First-principles data

We ran r²SCAN on triclinic Ba$_{3}$Bi$_{2}$F$_{12}$ (P1) and found that its energy separation between the two highest valence bands is 0.08 eV.

We ran r²SCAN on rhombohedral Rb$_{2}$Ba(CO$_{3}$)$_{2}$ (R$\bar{3}$m) and found that its energy separation between the two highest valence bands is 0.00 eV.

We ran r2SCAN+rVV10 on KSmS2 (R-3m) and found that its energy separation between the two highest valence bands is 0.00 eV.

We ran r2SCAN+rVV10 on orthorhombic Cs$_{2}$AgCdCl$_{5}$ (Cmc2$_{1}$) and found that its energy separation between the two highest valence bands is 0.00 eV.

We ran r2SCAN+rVV10 on trigonal PbThI$_{6}$ (P$\bar{3}$1c) and found that its energy separation between the two highest valence bands is 0.21 eV.

We ran r2SCAN+rVV10 on orthorhombic Na$_{3}$BaSr$_{2}$Bi$_{3}$ (Amm2) and found that its energy separation between the two highest valence bands is 0.03 eV.

We ran r²SCAN on tetragonal Sr$_{2}$MgO$_{2}$Cl$_{2}$ (I4/mmm) and found that its energy separation between the two highest valence bands is 0.48 eV.

We ran r2SCAN+rVV10 on C3H9IN6O (P-1) and found that its energy separation between the two highest valence bands is 0.06 eV.